Crystal; Symmetry; Functional; Bulk elastic modulus [GPa]
CuBiS; Pnma; r²SCAN+rVV10; 55
Au17Ag9Te; Imm2; r2SCAN meta-GGA; 127